Computed values

Calculations on Ce2N6Sr3Zr in C2/m with DFT (r2SCAN) yield a mh* (14° from a) of 1.1 mₑ, a hole mass along the b-axis of 1.4 mₑ and a hole effective mass mh* at 14° from the (001) normal of 2.4 mₑ.
With DFT (PBEsol), we obtain for HNaTe in P2_1/m (remark: doubtful) a harmonic mean of the directional hole effective masses of 0.593 mₑ.
With DFT (r2SCAN), we obtain for Ir7Nb5 in Pmm2 an imaginary part of the interband dielectric function at 3 eV of 25 and an imaginary part of the interband dielectric function at 5 eV of 14.
Calculations on negative charge carriers (e⁻) in Ge3O9Sb2 in P6_3/m with r2SCAN + spin-orbit coupling yield a Seebeck coefficient (1e+18 cm⁻³ doping, 900 K) of -705 μV K⁻¹, a Seebeck coefficient (1e+19 cm⁻³ doping, 900 K) of -506 μV K⁻¹, a Seebeck coefficient (1e+20 cm⁻³ doping, 900 K) of -309 μV K⁻¹ and a Seebeck coefficient (1e+21 cm⁻³ doping, 900 K) of -115 μV K⁻¹.
With DFT (r2SCAN), we obtain for AsZn in P-1 an intensity reflection coefficient at 450 nm of 42 %, an intensity reflection coefficient at 550 nm of 42 %, an intensity reflection coefficient at 633 nm of 40 % and an intensity reflection coefficient at 650 nm of 40 %.
With DFT (r2SCAN), we obtain for the Al3Ca2Si4 (001) surface in Cmc2_1 (terminated by a half-occupied layer of Ca over Al and, on the other side, terminated by a half-occupied layer of Ca over 2 Si) a mean surface energy γ of 0.79 J/m² and an average isotropic surface stress (positive = tensile) of 1.2 N/m.
Calculations on Ni3Sb2Se2 in C2/m with DFT (r2SCAN) yield a width of the energy range where the principal components of Re ε differ in sign of 0.00 eV and a mean ε2 over 800–2500 nm (interband only, no Drude term) of 36.
Calculations on CaZrSb in P4/nmm with DFT (r2SCAN) yield a shear elastic modulus of 38 GPa and a Young's modulus of 96 GPa.
With HSE06, on the structure from r2SCAN+U, we obtain for FeGeO6Sb in P4_2nm an electronic part of the relative permittivity (εel) of 4.40.
Calculations on Co2Se4V in Cm with DFT (r2SCAN) yield a shear elastic modulus of 40.0 GPa, a Young's modulus of 103 GPa, a Poisson coefficient of 0.29, a volumetric mass density of 6.67 g/cm^3, a bulk modulus of elasticity of 81.7 GPa and a universal elastic anisotropy (AU) of 0.42.
Calculations on Ti2NbSi2 in P4/mbm with DFT (r2SCAN) yield an average volume per atom of 15.3 A^3/atom.
With N12, we obtain for AsGa2InSb2 in Imm2 a VRH shear modulus G of 29.96 GPa, a VRH Young's modulus of 75.08 GPa, a Poisson's ratio (Voigt–Reuss–Hill average) of 0.253, an empirically predicted hardness HV of 4.524 GPa, a longitudinal wave velocity of the polycrystalline aggregate of 4.033 km s⁻¹ and a speed of sound (shear waves, polycrystal) of 2.319 km s⁻¹.
With DFT (r2SCAN), we obtain for S4SiZn2 in I-42m (remark: without LO-TO splitting) a highest optical phonon frequency at Γ of 527 cm^-1.
With r2SCAN+U, we obtain for Al9BaMn2O20PbSr in P1 an EFG tensor eigenvalue Vzz for Ba of -15.8 ×10²¹ V/m², a barium electric field gradient (EFG) asymmetry parameter of 0.81, a modulus of the barium nuclear quadrupole coupling e²Qq/h of 89.9 MHz, a highest nuclear quadrupole resonance frequency of barium of 49.7 MHz, an EFG tensor eigenvalue Vzz for Sr of -5.23 ×10²¹ V/m² and a strontium electric field gradient (EFG) asymmetry parameter of 0.23.
With DFT (r2SCAN), we obtain for SrP3N6H in P21/c a P 3p electron count per atom (filled states) of 1.5, a DOS-weighted average of E − E_VBM over occupied P 3p states of -6.79 eV, a N 2p electron count per atom (filled states) of 4.5, a DOS-weighted average of E − E_VBM over occupied N 2p states of -3.47 eV, a H 1s electron count per atom (filled states) of 0.4 and a DOS-weighted average of E − E_VBM over occupied H 1s states of -7.49 eV.
With r2SCAN+U and HSE06, we obtain for O8TiV3 in Cc (remark: signs depend on the cell's orientation) a piezoelectric matrix element e11 (stress-charge form) of 0.45 C/m², a piezoelectric matrix element e12 (stress-charge form) of -0.33 C/m², a piezoelectric matrix element e13 (stress-charge form) of -0.17 C/m², a piezoelectric matrix element e15 (stress-charge form) of -0.03 C/m², a piezoelectric matrix element e24 (stress-charge form) of 0.09 C/m² and a piezoelectric matrix element e26 (stress-charge form) of 0.03 C/m².
Calculations on CuTe4Ti2 in Fd-3m with DFT (r2SCAN) yield a mean-field estimate of the ordering temperature of 205 K, a Curie-Weiss temperature θCW of 205 K and a spin-wave bandwidth of 264 meV.
Calculations on PbI2 monolayer contacted by NiSi2(111) with r2SCAN+rVV10 yield a work of separation without relaxation of 0.238 J/m², a monolayer–substrate separation of 3.408 angstrom, a WF of the contact of 4.616 eV and a vacuum-level shift ΔE_vac upon sheet adsorption of -0.244 eV.
Calculations on CaCeLi2S4 in P2/m with hybrid DFT (HSE06) yield a theoretical Eg of 2.07 eV.
Calculations on Hg vacancy in HgIn4P4S in R3m with r2SCAN+rVV10 with HSE06 band edges yield a (−/2+) level relative to the valence band maximum of 0.34 eV, a (−/2+) level's depth below the conduction band minimum of 0.83 eV, a (2−/−) level relative to the valence band maximum of 0.54 eV and a (2−/−) level's depth below the conduction band minimum of 0.63 eV.
Calculations on I4K in P1 with r2SCAN+rVV10 yield a CIE L* of 60, a redness (a*) of 1, a b* coordinate in CIELAB colour space of 7 and a chroma in the CIE L*a*b* colour space of 7.
Calculations on AgInS2 in Pmn21 with r2SCAN+rVV10 yield a PDOS(EF) of silver 4d orbitals per eV per atom of Ag of 0.036, a PDOS(EF) of indium 5s orbitals per eV per atom of In of 0.005, a PDOS(EF) of indium 5p orbitals per eV per atom of In of 0.003 and a PDOS(EF) of sulfur 3p orbitals per eV per atom of S of 0.039.
With DFT (r2SCAN), we obtain for ScSe3Y in Cmcm a bulk modulus divided by modulus of rigidity of 2.41, a longitudinal wave velocity of 4.72 km s⁻¹, a shear wave velocity of 2.44 km s⁻¹, a Debye sound velocity vD of 2.73 km s⁻¹, a Debye temperature TD of 283 K and a glass limit of κ_lat of 0.65 W/(m·K).
Calculations on SrY2O4 in Cmcm (no spin) with DFT (r2SCAN) yield a heat of formation of -3.59 eV atom⁻¹.